Computed values

Crystal  Space group  System  Functional  Result
calcium magnesium dioxide (CaMgO2)  #62  electron transport  r²SCAN + SOC  maximum PF/τ at room temperature 3.6 ×10¹⁰ W/(m K² s); maximum PF/τ at 600 K 12 ×10¹⁰ W/(m K² s); maximum PF/τ at 900 K 22 ×10¹⁰ W/(m K² s)
ordered Hf0.5Zr0.5S3  #6  -  r²SCAN+rVV10 shifted to the HSE06 gap  RI (long-wavelength limit) 2.71; high-frequency dielectric constant 7.34; index of refraction at 589 nm 2.96; optical anisotropy Δn in the long-wavelength limit 0.243; birefringence Δn at 589 nm 0.369; E_onset (direct absorption, α = 1/μm) 2.31 eV
Ga1 Nb1 O5 Pb1  #15  -  r2SCAN meta-GGA  hole effective mass m_h* at 14° from the (100) normal 0.51 m₀; hole effective mass along the b axis 0.62 m₀; hole effective mass at 14° from the c axis 2.0 m₀
B1 Co7 Pd2  #63  -  r2SCAN meta-GGA  ρ 9.35 g/cm^3; cohesive energy E_c 4.74 eV per atom; electronic density of states at the Fermi level N(E_F) 0.51 per eV per atom